KCaTa2O6 in Pmn21
functional: r²SCAN
V/N: 12.5 Å³/atom

Ba2Zn3InAl4 in No. 115
functional: r²SCAN
unscreened Drude plasma energy: 4.73 eV
lowest unscreened intraband plasma energy over electric-field directions: 3.69 eV
lowest plasmon energy ħω_pl: 11.33 eV
quasi-static Q_LSPR (−ε_1/ε_2) at 633 nm: 0.06
solar absorptance at zero transmittance: 41 %
visible light transmittance of a 10 nm film: 23 %